First-principles data

PBEsol run on rhombohedral V2Te3 in R-3c, No. 167 finished: density of states within about 0.4 eV of the Fermi level = 0.753 states/eV per atom, largest spin moment on one atom = 1.507 μB
BEEF-vdW run on monoclinic La3Co2Ge4 in C2/m, No. 12, substitutional As impurity at the Ge site (As_Ge) (3-fold site), 1 out of 12 finished: density of states within about 0.4 eV of the Fermi level = 0.696 states/eV per atom
PBEsol run on Ca2Co4B4ON in Cmmm, +1.2% uniaxial strain along [100] finished: density of states within about 0.4 eV of the Fermi level = 0.537 states/eV per atom, energy relative to the unstrained cell = 1.428 meV/atom, uniaxial stress, positive in tension = 3.643 GPa
r2SCAN run on spinel FeV2O4 finished: density of states within about 0.4 eV of the Fermi level = 0.569 states/eV per atom, largest spin moment on one atom = 3.604 μB
HSE06 run on orthorhombic Fe2IrZn in Cmmm, No. 65, moments aligned ↑↑↓ finished: density of states within about 0.4 eV of the Fermi level = 0.346 states/eV per atom, spin polarisation near the Fermi level = 0.01 %, largest spin moment on one atom = 3.197 μB
PBEsol run on hcp Al in P63/mmc, Nb substituting for Al, 5.56% Nb (remark: doubtful: the k-mesh, or the interpolation on it, may be too coarse) finished: density of states within about 0.4 eV of the Fermi level = 0.432 states/eV per atom
HSE03 run on tetragonal BaPd4SnP2 in P4/mmm, No. 123, neutral antisite Pd on the Sn sublattice (Pd_Sn), 32-atom simulation cell finished: density of states within about 0.4 eV of the Fermi level = 0.468 states/eV per atom
LDA run on tetragonal MgIn5Se8 in I-4m2, No. 119, neutral C interstitial (C_i), 28-atom simulation cell finished: density of states within about 0.4 eV of the Fermi level = 0.121 states/eV per atom
r2SCAN run on orthorhombic HfNiGe in Pnma, No. 62 finished: density of states within about 0.4 eV of the Fermi level = 0.349 states/eV per atom
HSE06 run on orthorhombic ordered Na0.75Li0.25PoSeS in C222, No. 21 finished: density of states within about 0.4 eV of the Fermi level = 0.179 states/eV per atom
LDA run on AlGaIn6N6As2 in Cm finished: density of states within about 0.4 eV of the Fermi level = 0.096 states/eV per atom
rMS-RPBEl run on SrIrIn4 in Pmma, Pb substituting for In (next to 2 Ir), 1 in 16 finished: density of states within about 0.4 eV of the Fermi level = 0.247 states/eV per atom
HSE06 run on monoclinic TiMo3Al12 in Cm, No. 8, substitutional Nb impurity at the Mo site (Nb_Mo) (site 1 of 3), 1 out of 6 (remark: doubtful: the average over energy may be far from the value at the Fermi level itself, and can even change the other way) finished: density of states within about 0.4 eV of the Fermi level = 0.228 states/eV per atom
r2SCAN run on WAlS4 in Cmmm finished: density of states within about 0.4 eV of the Fermi level = 0.506 states/eV per atom
HLE17 run on orthorhombic Mg2YSiGe in Cmme, No. 67, 2/2 SL finished: density of states within about 0.4 eV of the Fermi level = 0.440 states/eV per atom
vdW-DF3-opt2 run on orthorhombic HfZr2AlN in Cmcm, No. 63 finished: density of states within about 0.4 eV of the Fermi level = 0.593 states/eV per atom
BEEF-vdW run on trigonal Au4Ge4Bi3Sb in P3m1, No. 156 finished: density of states within about 0.4 eV of the Fermi level = 0.535 states/eV per atom
rev-vdW-DF2 run on W2Ti2S5Se3 in P3m1 finished: density of states within about 0.4 eV of the Fermi level = 0.400 states/eV per atom
r2SCAN run on Cu3Au-type TaIr3, substitutional Rh impurity at the Ir site (Rh_Ir), 1 out of 24 finished: density of states within about 0.4 eV of the Fermi level = 0.358 states/eV per atom
r2SCAN run on tetragonal W2MnPtNi2 in P4mm, No. 99, biaxially strained by +0.8% in the (100) plane finished: density of states within about 0.4 eV of the Fermi level = 0.770 states/eV per atom, largest spin moment on one atom = 3.453 μB
PBEsol run on V3Mo3Sb2 in R32, Fe substituting for Mo, 1 in 12 finished: density of states within about 0.4 eV of the Fermi level = 0.672 states/eV per atom, spin polarisation near the Fermi level = 2.30 %, largest spin moment on one atom = 1.624 μB
PBEsol run on CrRu2Ni9 in P4/mmm finished: density of states within about 0.4 eV of the Fermi level = 1.670 states/eV per atom, spin polarisation near the Fermi level = 12.49 %, shear modulus (Hill average) = 108.8 GPa, Young's modulus (Hill average) = 284.0 GPa, elastic constant C11 = 333.0 GPa, elastic constant C12 = 201.3 GPa
PBEsol run on Hf3Zr3PtPd in R3, 1 + 1 superlattice finished: density of states within about 0.4 eV of the Fermi level = 1.082 states/eV per atom
vdW-DF run on cubic BaAgAlH6 in F-43m, No. 216, neutral Ag vacancy (V_Ag), 36-atom simulation cell finished: density of states within about 0.4 eV of the Fermi level = 0.102 states/eV per atom
r2SCAN+rVV10 run on Ca9In3N2 in P-3m1, neutral N vacancy, 28-atom cell finished: density of states within about 0.4 eV of the Fermi level = 0.780 states/eV per atom
HISS run on monoclinic Sc6Bi2SbS3 in C2/m, No. 12, +1.6% [010] uniaxial strain, lateral dimensions fixed finished: density of states within about 0.4 eV of the Fermi level = 0.363 states/eV per atom, energy relative to the unstrained cell = 2.445 meV/atom, uniaxial stress, positive in tension = 2.187 GPa
HSE06 run on trigonal WTi5C4Si2 in P3m1, No. 156, neutral Si vacancy (V_Si) (next to 3 Ti and 3 W), 48-atom simulation cell finished: density of states within about 0.4 eV of the Fermi level = 0.283 states/eV per atom
PBEsol run on AgCu2Al4 in I4mm finished: density of states within about 0.4 eV of the Fermi level = 0.350 states/eV per atom
SG4 run on Sr2Al3Sn in R-3m finished: density of states within about 0.4 eV of the Fermi level = 0.424 states/eV per atom
PBEsol run on orthorhombic Mn2CoAl2B2 in Cmmm, No. 65, substitutional Fe impurity at the Co site (Fe_Co), 1 out of 5 finished: density of states within about 0.4 eV of the Fermi level = 0.544 states/eV per atom, spin polarisation near the Fermi level = 13.48 %, net spin moment of the cell = 3.786 μB, largest spin moment on one atom = 0.348 μB
r2SCAN run on tetragonal ZrScTi2Ni8Al4 in I4/mmm, No. 139 finished: density of states within about 0.4 eV of the Fermi level = 0.670 states/eV per atom
r2SCAN run on B5N4As in Imm2, Si substituting for B (next to 4 N), 1 in 25 finished: density of states within about 0.4 eV of the Fermi level = 0.043 states/eV per atom